First-principles data

Calculations on ZrCl₄ in P2/c, No. 13 with PBE+D3(BJ) yield a cell volume (Z = 2) of 275.6 Å³.
Calculations on RhCu₂ in I4/mmm, No. 139 with DFT-PBE yield a conventional cell volume (6 atoms) of 77.53 Å³.
With DFT-r2SCAN, we obtain for Mn₂AlGe₂ in Cmce, No. 64 a cell volume V (Z = 8) of 579.2 Å³.
Calculations on YAuAl in Pnma with DFT-r2SCAN yield a unit-cell volume (Z = 4) of 248.9 Å³.
With MACE-MPA-0 (machine-learned potential), we obtain for GaAlO₃ in Cm, No. 8 a unit cell volume of 205.6 Å³ and a number of formula units Z of 4.
With PBE+D3(BJ), we obtain for ScAl₂BN₄ in Cm, No. 8 a unit cell volume of 145.2 Å³ and a number of formula units Z of 2.
Calculations on ordered In₀.₂₅Al₀.₂₅Ga₀.₅As in Amm2, No. 38 with mBEEF yield a volume of the conventional unit cell (16 atoms) of 387.4 Å³.
With PET-MAD-S 1.6 (machine-learned potential), we obtain for Ca₃PtAl₃Sn₂ in P6̄2m, No. 189 a conventional cell volume (Z = 1) of 203.8 Å³.
Calculations on Ag2B2SSe3 in C2 with DFT-r2SCAN yield a cell volume of 292.1 Å³ and a number of formula units Z of 2.
With DFT-r2SCAN, we obtain for cubic perovskite CsMgF₃ a unit cell volume of 73.32 Å³ and a number of formula units Z of 1.
With r2SCAN+D3(BJ), we obtain for InSb₃STe₅ in Cm, No. 8 a volume of the unit cell of 624.6 Å³, a number of atoms in the cell of 20 and a volume per atom of 31.23 Å³.
With MACE-MPA-0 (machine-learned potential), we obtain for Cd2Hg3S3Se2 in R-3m a unit cell volume (hexagonal axes, 30 atoms) of 679.8 Å³ and a volume per atom of 22.66 Å³.
Calculations on Cs2CdHfO4 in P2/m with DFT-r2SCAN yield a cell volume V (Z = 1) of 139.0 Å³ and a volume per atom of 17.38 Å³.
Calculations on Pb₃Zn₄Se₇ in Cm, No. 8 with DFT-PBEsol yield a cell volume of 779.2 Å³, a number of atoms in the cell of 28 and a volume per atom of 27.83 Å³.
With DFT-PBEsol, we obtain for CdS in P6₃mc, No. 186 a cell volume V of 297.8 Å³ and a number of formula units Z of 6.
With r2SCAN+SOC, we obtain for Ca₂TlInBr₅Cl in P1, No. 1 a volume of the unit cell (Z = 1) of 342.1 Å³.